compound  space group  theory  remark  energy of the lowest plasmon for the best-conducting or the mean polarisation [eV]
AuPtTe4  P2/m  r2SCAN+rVV10, for the best-conducting or the mean polarisation  -  18.12
Nb3Hg4Sr2O10  Cmmm  r2SCAN+rVV10, for the best-conducting or the mean polarisation  above a zero of ε1 at 1.28 eV that is too damped to count  2.74
GaIn2Na  Pnma  r2SCAN+rVV10, for the best-conducting or the mean polarisation  -  11.44